| compound | symmetry | theory | result |
|---|---|---|---|
| cubic Mn$_6$FeGaC$_2$ | #225 | PBEsol+DMFT | coefficient of the T-linear term in the electronic heat capacity 125.2 mJ/(mol K²) |
| orthorhombic Ba$_2$SrO$_3$ | #71 | r2SCAN | entropy of lattice vibrations at 50 K 22.8 J/(mol K); entropy of lattice vibrations at 100 K 69.6 J/(mol K); entropy of lattice vibrations at 200 K 147.0 J/(mol K); entropy of lattice vibrations at 298 K 200.4 J/(mol K); entropy of lattice vibrations at 600 K 301.2 J/(mol K); entropy of lattice vibrations at 1000 K 376.8 J/(mol K) |
| hexagonal CaNi$_2$Sn | #194 | r2SCAN | formation energy relative to the convex hull 46 meV per atom; cohesive energy per atom 3.99 eV/atom; total density of states (TDOS) at E$_F$ 0.53 per eV per atom; bare electronic specific heat coefficient γ 5.00 mJ/(mol K²); mass density 5.82 g/cm³; SOC-corrected formation energy -0.331 eV/atom |
| rhombohedral Ba$_6$AsP$_3$ | #146 | r2SCAN+rVV10 | isochoric molar heat capacity at 50 K 126 J/(mol K); isochoric molar heat capacity at 100 K 196 J/(mol K); isochoric molar heat capacity at 200 K 233 J/(mol K); isochoric molar heat capacity at 298 K 242 J/(mol K); isochoric molar heat capacity at 600 K 247 J/(mol K); isochoric molar heat capacity at 1000 K 249 J/(mol K) |
| cubic NiAlSi | #216 | r2SCAN | formation energy relative to the convex hull 0.0 meV per atom; cohesive energy per atom 4.83 eV/atom; total density of states (TDOS) at E$_F$ 0.33 per eV per atom; bare electronic specific heat coefficient γ 2.34 mJ/(mol K²); mass density 4.59 g/cm³ |
| tetragonal HfIn | #123 | r2SCAN | formation energy relative to the convex hull 0.0 meV per atom; cohesive energy per atom 4.64 eV/atom; total density of states (TDOS) at E$_F$ 0.53 per eV per atom; bare electronic specific heat coefficient γ 2.52 mJ/(mol K²); mass density 11.41 g/cm³; SOC-corrected formation energy -0.259 eV/atom |
| tetragonal Sr$_2$Au$_3$Zn$_4$In | #115 | r2SCAN | formation energy relative to the convex hull 16 meV per atom; cohesive energy per atom 2.73 eV/atom; total density of states (TDOS) at E$_F$ 0.48 per eV per atom; bare electronic specific heat coefficient γ 11.3 mJ/(mol K²); mass density 8.77 g/cm³; SOC-corrected formation energy -0.525 eV/atom |
| tetragonal HfNb$_2$O$_4$ | #141 | PBEsol+DMFT | coefficient of the T-linear term in the electronic heat capacity 6.244 mJ/(mol K²) |